When AgCuIn2Se4 (space group I-42m, #121) is calculated with r2SCAN+rVV10, the interband ε2 (0.5 eV) is 3.0, the interband ε2 (0.75 eV) is 2.8, the interband ε2 (1 eV) is 2.7, the interband ε2 (1.25 eV) is 2.9, the interband ε2 (1.5 eV) is 3.6 and the interband ε2 (2 eV) is 5.1.
When K3Pd3As2 (space group R-3m, #166) is calculated with r2SCAN+rVV10, the interband ε2 (3 eV) is 4.0 and the interband ε2 (5 eV) is 3.9.
We ran r2SCAN on ZnIn8Sn2 (space group C2/m, #12) and found that its interband ε2 (0.5 eV) is 192, its interband ε2 (0.75 eV) is 84, its interband ε2 (1 eV) is 54, its interband ε2 (1.25 eV) is 42, its interband ε2 (1.5 eV) is 35 and its interband ε2 (2 eV) is 19.
We ran r2SCAN on Sr3CaAl8 (space group P3m1, #156) and found that its interband ε2 (0.5 eV) is 95, its interband ε2 (0.75 eV) is 57, its interband ε2 (1 eV) is 35, its interband ε2 (1.25 eV) is 26, its interband ε2 (1.5 eV) is 19 and its interband ε2 (2 eV) is 15.